VPd [P4/mmm] by PBEsol+SOC => density of electronic states g(E) within roughly 0.2 eV on either side of the Fermi level 0.931 states/eV per atom
ordered Pd4Te0.5S0.5 [P-4] by r²SCAN+SOC => density of electronic states g(E) within roughly 0.2 eV on either side of the Fermi level 0.458 states/eV per atom
Ti3VC2N2(0 1 0) [Cm], d_slab = 7.4 Å by DFT (PBEsol) => density of electronic states g(E) within roughly 0.2 eV on either side of the Fermi level 0.455 states/eV per atom
Sn4GePb3 [Pmm2] by HSE03 => density of electronic states g(E) within roughly 0.2 eV on either side of the Fermi level 0.151 states/eV per atom
Sc3TeSe(0 1 0) [P21/m], d_slab = 7.8 Å by DFT (PBEsol) => density of electronic states g(E) within roughly 0.2 eV on either side of the Fermi level 1.159 states/eV per atom
AgZnGa6 [P4/mmm], on the lattice of MgZnGa6 by vdW-DF3-opt1 => density of electronic states g(E) within roughly 0.2 eV on either side of the Fermi level 0.370 states/eV per atom
La4NiIn3 [Pmm2] by DFT (PBEsol) => density of electronic states g(E) within roughly 0.2 eV on either side of the Fermi level 0.985 states/eV per atom
Ti5Ir3 [Im-3m] by WC => density of electronic states g(E) within roughly 0.2 eV on either side of the Fermi level 0.940 states/eV per atom